Within LDA, La4SOSe4 in Amm2 is found to have a cell volume (20 atoms) of 498.4 Å³. Within optB86b-vdW, PdK$_{2}$Te$_{2}$ in Immm is found to have a cell volume (10 atoms) of 319.7 Å³. Within r²SCAN, RbHP$_{2}$O$_{6}$ in C2/c is found to have a cell volume (40 atoms) of 586.0 Å³. Within PET-OMat-S (machine-learned potential), Ti$_{3}$TaSi$_{4}$ in Pmmm is found to have a cell volume of 120.3 Å³, a number of atoms in the cell of 8 and a volume per atom of 15.03 Å³. Within r²SCAN, Ni$_{2}$TiHf$_{3}$Si$_{4}$ in Cm is found to have a cell volume of 300.8 Å³, a number of formula units Z of 2 and a volume per atom of 15.04 Å³. AlCuZn$_{2}$Ca$_{2}$ in Cmcm was studied in HSE06, where its cell volume equals 481.8 Å³, its number of atoms in the cell equals 24 and its volume per atom equals 20.07 Å³. Within r2SCAN+rVV10, GeSiS$_{3}$ in P1 is found to have a cell volume of 485.8 Å³ and a number of formula units Z of 4. Within r²SCAN, ZnPt$_{2}$Y$_{3}$ in P4/mmm is found to have a cell volume of 129.1 Å³ and a number of atoms in the cell of 6. Within PET-OMat-S (machine-learned potential), InPd$_{3}$ in Fm$\bar{3}$m is found to have a cell volume of 264.3 Å³, a number of atoms in the cell of 16 and a volume per atom of 16.52 Å³. TiCoNi2 in Amm2 was studied in r²SCAN, where its cell volume equals 366.1 Å³ and its number of atoms in the cell equals 32. Within PET-MAD-S 1.6 (machine-learned potential), ordered Sr$_{0.25}$Ca$_{0.75}$S in Cmmm is found to have a cell volume (16 atoms) of 389.4 Å³ and a volume per atom of 24.34 Å³. gadolinium manganite in Pnma was studied in vdW-DF-cx, where its cell volume equals 225.0 Å³, its number of formula units Z equals 4 and its volume per atom equals 11.25 Å³.